Simulation summary

Q: What does rVV10 give for CuC3NH4I (P-1)?
A: The unit-cell volume (Z = 2) is 252.8 Å³ and the volume per atom is 12.64 Å³.

Task: estimate the HSE result for CdZn5S4Se2 (P3m1).
Answer: volume of the unit cell (12 atoms) 262.3 Å³

Task: estimate the HSE result for SrCa3Cu2 (P4mm).
Answer: unit-cell volume 189.9 Å³, number of formula units Z 1 and volume per atom 31.65 Å³

Task: estimate the r²SCAN result for Pd8Al2S (C2/m).
Answer: conventional cell volume (22 atoms) 326.0 Å³

Q: What does r²SCAN give for Hg₂Cd₂SSe₃ (P3m1, no. 156)?
A: The cell volume V is 226.5 Å³ and the number of formula units Z is 1.

Task: estimate the r²SCAN result for YbZn2As2 (P-3m1).
Answer: unit cell volume 101.9 Å³ and number of atoms in the cell 5

Q: What does SevenNet-l3i5+D3(BJ) (machine-learned potential) give for ZrHfPb₂O₆ (P4mm, no. 99)?
A: The conventional cell volume (10 atoms) is 145.6 Å³.

Task: estimate the r2SCAN+U result for monoclinic FePO₄ (P2₁/c, no. 14).
Answer: unit-cell volume 332.4 Å³, number of atoms in the cell 24 and volume per atom 13.85 Å³

Q: What does rVV10 give for HP1-SiS₂?
A: The cell volume is 277.4 Å³ and the number of atoms in the cell is 12.

Q: What does GGA-PBE give for RhRu (R3̄m, no. 166)?
A: The volume of the unit cell (hexagonal axes) is 83.45 Å³ and the number of atoms in the cell is 6.

Task: estimate the r²SCAN result for Cu₂LuSi₂ (I4/mmm, no. 139).
Answer: unit-cell volume (10 atoms) 150.2 Å³

Q: What does r²SCAN give for Ba₂₄Ge₇TaO₄₀ (I4̄m2, no. 119)?
A: The unit-cell volume is 2516 Å³ and the number of formula units Z is 2.

Task: estimate the r²SCAN result for NbWAl (P-6m2).
Answer: unit cell volume 50.18 Å³ and number of formula units Z 1

Task: estimate the r2SCAN+rVV10 result for ZnMgO₂ (Pmc2₁, no. 26).
Answer: unit cell volume 93.76 Å³, number of atoms in the cell 8 and volume per atom 11.72 Å³

Q: What does r²SCAN give for SnAlV₄ (I422, no. 97)?
A: The cell volume V is 187.7 Å³ and the number of atoms in the cell is 12.

Task: estimate the GGA-PBEsol result for ZrTa2Ti3 (P4/mmm).
Answer: unit cell volume 107.2 Å³, number of formula units Z 1 and volume per atom 17.86 Å³

Task: estimate the r2SCAN+rVV10 result for GaIn₂Sb₃ (I4̄m2, no. 119).
Answer: unit cell volume (12 atoms) 390.4 Å³

Q: What does r2SCAN+rVV10 give for In₂PbBaI₆ (R3, no. 146)?
A: The unit cell volume (hexagonal axes) is 1418 Å³ and the number of atoms in the cell is 30.

Task: estimate the r2SCANh result for In₄Cs₄Si₄O₁₅ (P1, no. 1).
Answer: cell volume V 460.9 Å³ and number of atoms in the cell 27

Q: What does GGA-PBEsol give for Ni₃CoFe₄ (I4/mmm, no. 139)?
A: The unit cell volume (16 atoms) is 171.9 Å³.

Task: estimate the MACE-MPA-0+D3(BJ) (machine-learned potential) result for Cu2YGaSe4 (I-42m).
Answer: cell volume (16 atoms) 375.9 Å³

Task: estimate the r²SCAN result for antifluorite Ca₂Si.
Answer: volume of the conventional unit cell (Z = 4) 368.4 Å³

Task: estimate the MACE-MPA-0 (machine-learned potential) result for Ni₆AsP₂ (P6̄, no. 174).
Answer: cell volume V 104.0 Å³ and number of atoms in the cell 9

Q: What does HSE give for BiSr₃N (Pm3̄m, no. 221)?
A: The unit cell volume is 142.0 Å³ and the number of formula units Z is 1.

Q: What does r²SCAN give for Gd₂BaSe₄ (Pnma, no. 62)?
A: The cell volume (28 atoms) is 833.0 Å³ and the volume per atom is 29.75 Å³.

Task: estimate the r²SCAN result for Fe₄ScSi₂ (Pnnm, no. 58).
Answer: conventional cell volume 184.5 Å³ and number of formula units Z 2

Q: What does r²SCAN give for Be₂ScC₂ (P3̄m1, no. 164)?
A: The unit-cell volume (Z = 1) is 45.55 Å³.

Q: What does GGA-PBE give for RuZr₆Te₂ (P6̄2m, no. 189)?
A: The unit cell volume is 195.8 Å³ and the number of atoms in the cell is 9.

Q: What does DFT-LDA give for SnTiF₈ (Cmmm, no. 65)?
A: The unit cell volume is 232.3 Å³ and the number of formula units Z is 2.

Q: What does r²SCAN give for CsCNS (Pnma, no. 62)?
A: The unit cell volume (16 atoms) is 426.1 Å³.

Task: estimate the GGA-PBE result for VTiSi₄ (P2/c, no. 13).
Answer: volume of the conventional unit cell (12 atoms) 162.3 Å³

Task: estimate the r²SCAN result for Ruddlesden-Popper Sr2ZrO4 (I4/mmm).
Answer: unit-cell volume (Z = 2) 216.4 Å³